With r²SCAN+D3(BJ), we obtain for HfSnPtSe6 (R3) (remark: without LO-TO splitting) a highest optical phonon frequency at Γ of 230 cm⁻¹.
With r²SCAN, we obtain for AgBr2Rb (P4/nmm) (at the lattice parameters of CsAgBr2) (remark: without LO-TO splitting) a highest optical phonon frequency at Γ of 152 cm⁻¹.
With r²SCAN+rVV10, we obtain for AgCuHgSnTe4 (I-4) (remark: without LO-TO splitting) a highest optical phonon frequency at Γ of 186 cm⁻¹.
With r²SCAN, we obtain for O6Sr3W (P21/c) (remark: without LO-TO splitting) a highest optical phonon frequency at Γ of 799 cm⁻¹.